LaY3Ag4 (#123); r²SCAN; lightness (L*): 71; a* value: 11; CIE b*: -1; chroma (C*ab): 11
Y2MgSn2 (#71); r²SCAN; Vzz(Sn): 18.7 ×10²¹ V/m²; ηQ(Sn): 0.30
Ca3(BO3)As (P63/mmc), holes; HSE06 with spin–orbit coupling; maximum S²σ/τ at 300 K: 12 ×10¹⁰ W/(m K² s); maximum S²σ/τ at 600 K: 33 ×10¹⁰ W/(m K² s); maximum S²σ/τ at 900 K: 48 ×10¹⁰ W/(m K² s)
Rb4Ce3PuSe8 (#166); r2SCAN+rVV10 shifted to the HSE06 gap; n∞: 2.09; high-frequency relative permittivity: 4.37; n at 589 nm: 2.17; long-wavelength refractive-index anisotropy: 0.123; 589 nm birefringence: 0.159; optical absorption edge at 1 μm⁻¹ (direct transitions only): 2.48 eV
YTcRu (Cmcm); r²SCAN; mass per unit volume: 8.87 g cm⁻³; energy relative to the most stable decomposition products: 13 meV atom⁻¹; cohesive energy: 5.82 eV per atom; DOS at the Fermi level: 0.78 per eV per atom
hcp elemental silver (#194), Mn_Ag center, 1-in-36 replacement; HSE06 (remark: doubtful: it includes the strain energy of another functional's geometry); energy of substitution: -0.13 eV
Ta2Se8I (#97); r2SCAN+rVV10; V/N: 26.6 A^3/atom
Ti4RuCu (P4/mmm); r²SCAN; density of states at the Fermi energy: 0.63 per eV per atom
RbInS2 (#119); PBEsol; n_avg (long-wavelength limit, mean over directions): 2.231
Bi2TeS2 (R3m), (0001) surface; r2SCAN+rVV10; surface formation energy: 0.18 J/m^2
Ge3Te2Se (#12); r2SCAN with spin–orbit coupling (remark: The undoped crystal's own electrons and holes change the coefficient by 10 μV/K or more up to 10¹⁸ per cm³ at 300 K, up to 10¹⁹ at 600 K and up to 10²⁰ at 900 K, and the second set's often at heavier doping and lower temperature too. Those values hang on the gap, and on giving electrons and holes the same relaxation time. r2SCAN usually makes a gap too narrow. HSE06 gives these bands a gap of 0.31 eV); undoped electrical conductivity over relaxation time along the best-conducting direction at 300 K: 0.47 ×10¹⁸ per Ω m s; undoped electrical conductivity over relaxation time along the best-conducting direction at 600 K: 3.1 ×10¹⁸ per Ω m s; undoped electrical conductivity over relaxation time along the best-conducting direction at 900 K: 9.5 ×10¹⁸ per Ω m s; electrical conductivity divided by relaxation time (undoped, second-best conducting axis, 300 K): 0.43 ×10¹⁸ per Ω m s; electrical conductivity divided by relaxation time (undoped, second-best conducting axis, 600 K): 3.1 ×10¹⁸ per Ω m s; electrical conductivity divided by relaxation time (undoped, second-best conducting axis, 900 K): 9.1 ×10¹⁸ per Ω m s
titanium(II) sulfide (#187), isolated Se solute atom; r²SCAN (remark: it replaces S; with a chemical potential of -2.97 eV for the replaced atom); solution energy referenced to the solute's elemental chemical potential: -2.07 eV